Simulation summary

When SnGe (P6_3/mmc, #194) is calculated with GGA-PBE, the unit cell volume is 100.5 Å³, the number of formula units Z is 2 and the volume per atom is 25.13 Å³.

When MgCd2ZnTe4 (Pmm2, #25) is calculated with GGA-PBEsol, the unit cell volume is 258.4 Å³ and the number of formula units Z is 1.